Simulation summary

formula & symmetry & theory & energy of formation [eV/atom] \\
\hline
Pd3InP & P1, No. 1 & DFT-r2SCAN & -0.5 \\